DFT results

KTl₂ReCl₈ in P2/m / r2SCAN+rVV10 / magnetisation 0.068 T / spin polarisation at Fermi level 100 %
Hg₃PuO₂F₆ in Cmmm / r2SCAN+rVV10 / magnetisation 0.26 T
Tl3MnO6 in R-3 / r2SCAN / magnetisation 0.065 T / spin polarisation at Fermi level 72 %
Hf₃VFe₈ in R3m / r2SCAN / magnetisation 0.96 T / spin polarisation at Fermi level -27 %
ScFe₄Zn in F4̄3m / r2SCAN / magnetisation 1.26 T / spin polarisation at Fermi level -40 %
Sc₂MnAl in P4/mmm / r2SCAN / magnetisation 0.45 T / spin polarisation at Fermi level -36 %
Cs₂KU₂Si₄O₁₄ in P2/m / r2SCAN+U / magnetisation 0.031 T
Ce(NH₃)₃Cl₃ in P1̄ / r2SCAN+rVV10 / magnetisation 0.055 T